First-principles data

According to PBEsol, Cs2YbCl4 (I4/mmm) has a unit cell volume (14 atoms) of 481.1 Å³.

At the PBE+U level, Rb2FeP2O7 (P-421m) shows a unit cell volume (Z = 2) of 405.8 Å³ and a volume per atom of 16.91 Å³.

According to AM05, NbMoO$_5$ (P4/nmm) has a unit cell volume (14 atoms) of 195.8 Å³ and a volume per atom of 13.98 Å³.

According to rVV10, InBi$_5$S$_2$Se$_2$Te$_5$ (Cm) has a unit cell volume (Z = 2) of 982.7 Å³.

According to PBEsol, CsErS2 (R-3m) has a conventional cell volume (hexagonal axes) of 332.5 Å³ and a number of atoms in the cell of 12.

According to PBEsol, Lu2AgLiS4 (Pm) has a volume of the unit cell of 167.3 Å³ and a number of formula units Z of 1.

At the PBEsol level, LaNiC2 (Amm2) shows a volume of the unit cell (Z = 2) of 107.9 Å³.

According to PET-OMAD-S (machine-learned potential), tetragonal ZrOS has a unit cell volume of 80.49 Å³ and a number of atoms in the cell of 6.

At the PBE level, rock-salt BaO (Fm-3m) shows a unit cell volume of 173.0 Å³ and a number of formula units Z of 4.

According to PBEsol, Y4Zn3Ga (R-3m) has a unit cell volume (hexagonal axes) of 525.5 Å³ and a number of atoms in the cell of 24.

According to optB88-vdW, Ni$_5$Au (P4/mmm) has a cell volume (6 atoms) of 72.64 Å³ and a volume per atom of 12.11 Å³.

At the HSE06 level, Pb$_2$TiO(AsO$_4$)$_2$ (P2$_1$/c) shows a volume of the unit cell of 770.0 Å³, a number of atoms in the cell of 56 and a volume per atom of 13.75 Å³.

At the HSE06 level, LaSc$_5$N$_6$ (P$\bar{3}$m1) shows a unit cell volume of 148.0 Å³ and a number of formula units Z of 1.

At the r²SCAN level, Mg$_6$Rh$_2$Ir (P$\bar{3}$m1) shows a unit cell volume (9 atoms) of 148.6 Å³.

At the PET-OMat-S (machine-learned potential) level, Sr$_4$Cu$_4$BiSb$_3$ (Imm2) shows a cell volume of 644.5 Å³ and a number of atoms in the cell of 24.

According to PET-MAD-S 1.6 (machine-learned potential), cadmium sulfate (I-4) has a unit cell volume (12 atoms) of 205.8 Å³.

At the r²SCAN level, NaMnVF$_6$ (P312) shows a conventional cell volume of 118.0 Å³ and a number of formula units Z of 1.

At the PBEsol level, In$_3$AlN$_4$ (P$\bar{4}$3m) shows a cell volume of 112.6 Å³ and a number of formula units Z of 1.

At the PBEsol level, TaNbC (P3m1) shows a cell volume (9 atoms) of 123.5 Å³ and a volume per atom of 13.72 Å³.

According to PBEsol+D3, CaCdCl4 (C2/m) has a unit cell volume of 288.1 Å³, a number of formula units Z of 2 and a volume per atom of 24.01 Å³.

According to r²SCAN, Dy2TeS2 (P-3m1) has a volume of the conventional unit cell of 132.2 Å³ and a number of formula units Z of 1.

According to r²SCAN, ZrRh3Au2 (R3m) has a cell volume V (hexagonal axes) of 296.6 Å³ and a number of formula units Z of 3.

At the rev-vdW-DF2 level, SnPt$_2$MoTe$_8$ (P2/m) shows a unit-cell volume (Z = 1) of 323.2 Å³.

At the vdW-DF-cx level, PtCu (Pmmn) shows a unit-cell volume (4 atoms) of 54.07 Å³.